Simulation summary

Within r2SCAN, the (-111) surface plane of triclinic Fe13Si2 (iron silicide) (P-1) is found to have a vacuum work function of 4.16 eV. LaCoZn2 (R3m) was studied in r2SCAN, where its atomic volume equals 19.9 Å³ per atom. LaSn (Cmcm) was studied in PBEsol with spin–orbit coupling, where its resistivity ρa at room temperature equals 160 uOhm cm, its ρb(300 K) equals 60 uOhm cm and its ρ (I ∥ c) at room temperature equals 28 uOhm cm. orthorhombic Y2ScN3 (yttrium scandium nitride) (Immm) was studied in r2SCAN, where its minimum Sc–N interatomic distance equals 2.32 Å and its minimum Y–N interatomic distance equals 2.37 Å. Within r2SCAN+rVV10, trigonal Ni2GaTe3 (nickel gallium telluride) (P-3m1) is found to have an absorption cross section per unit volume of a small sphere in water from 400 to 700 nm of 17 μm²/μm³ and an absorption cross section per unit volume of a small sphere in water from 700 to 1350 nm of 3.8 μm²/μm³. Within r2SCAN, tetragonal Y2ScInC (yttrium scandium indium carbide) (P4/mmm) is found to have a 4d orbital population per Y atom (occupied states) of 2.0, a 3d orbital population per Sc atom (occupied states) of 1.6, an occupied Sc 3d band center relative to the Fermi level of -1.65 eV, a 5s orbital population per In atom (occupied states) of 1.2, an occupied In 5s band center relative to the Fermi level of -5.43 eV and a 5p orbital population per In atom (occupied states) of 2.7. Within r2SCAN, carbon substituting for zirconium in glassy O0.6667Zr0.3333 (mean over sites, Fermi level at the valence band's top, against graphite and ω-Zr) (remark: the same calculation in HSE06 failed its lab check; a learned potential made the glass) is found to have a defect formation energy E_f in the +1 charge state of 7.69 eV, a defect formation energy E_f in the 0 charge state of 8.13 eV, a defect formation energy E_f in the -1 charge state of 12.01 eV and a defect formation energy E_f in the -2 charge state of 14.81 eV. Within r2SCAN, orthorhombic Ir2HfSi (iridium hafnium silicide) (Cmcm) is found to have a bulk modulus B of 255 GPa. Within LDA, monoclinic ordered Hf0.5Ti0.5GeO4 (Pm) is found to have a calculated width of the largest electronic gap close to EF of 1.784 eV and a calculated HOMO-LUMO gap of 1.784 eV. Within r2SCAN, Pd2TiO6 (Pnnm) is found to have a net magnetic moment μ of 0.00 Bohr magnetons per atom. Within r2SCAN and r2SCAN+rVV10, triclinic SbPS (P1) (remark: signs depend on the cell's orientation) is found to have a 21 component of the linear electro-optic tensor r of 5.13 pm/V, a 33 component of the linear electro-optic tensor r of 4.68 pm/V, a 22 component of the linear electro-optic tensor r of -4.30 pm/V, a 11 component of the linear electro-optic tensor r of -3.52 pm/V, a 62 component of the linear electro-optic tensor r of 2.68 pm/V and a 41 component of the linear electro-optic tensor r of 2.15 pm/V. Within r2SCAN+rVV10, P63/mmc Ti2AlC(0001) on P3221 SiO2(10-10) is found to have a minimum interfacial distance of 1.99 Å. tetragonal ScMgTi intermetallic (P4/nmm) was studied in r2SCAN, where its calculated band gap Eg equals 0.00 eV. Within r2SCAN+rVV10, monoclinic Bi4Sb2S9 (C2/c) is found to have an atomic volume of 27.7 Å³ per atom. Within PET-OMat-S (machine-learned potential), tetragonal BaIr2Sb2 (barium iridium antimonide) (I4/mmm) is found to have a lowest optical-branch frequency at the BZ center (negative for an imaginary mode) of 65.01 1/cm. monoclinic C8H10N6O5 (P2_1) was studied in HSE06, where its calculated minimum direct band gap equals 3.43 eV and its calculated fundamental gap including spin–orbit effects equals 3.43 eV.